Simulation summary

crystal	space group	functional	result
TaPdPt4	C2/m	DFT (r2SCAN)	shear modulus G 93.1 GPa; Young's modulus E 249 GPa; Poisson ratio 0.34; ρ 19.1 g/cc; bulk modulus −V(∂P/∂V) 258 GPa; universal elastic anisotropy index 0.60
Nb4SnB2S	P-6m2	DFT (r2SCAN)	shear modulus G 104 GPa; Young's modulus E 259 GPa; Poisson ratio 0.25; ρ 7.36 g/cc; bulk modulus −V(∂P/∂V) 171 GPa; universal elastic anisotropy index 0.26
Na2Mg2OS2	I4/mmm	r²SCAN+rVV10	shear modulus G 42 GPa; Young's modulus E 103 GPa
YMg3Rh	P2_1/m	DFT (r2SCAN)	shear modulus G 20.9 GPa; Young's modulus E 55.6 GPa; Poisson ratio 0.33; ρ 4.03 g/cc; bulk modulus −V(∂P/∂V) 55.8 GPa; universal elastic anisotropy index 3.9